DFT results

[PBEsol+D3(BJ)] c-boron monophosphide: electron effective mass = 0.31 m_e [observed: electron mass = 0.67 m_e (zincblende, 300 K)]